Simulation summary

Q: What does r2SCAN+rVV10 give for TiMo2Co2Si3 (space group Cmcm)?
A: The cell volume V (Z = 4) is 413.0 Å³.

Task: estimate the MACE-MPA-0 (machine-learned potential) result for SrCaAu4O8 (space group I-4).
Answer: cell volume V 394.9 Å³, number of formula units Z 2 and volume per atom 14.10 Å³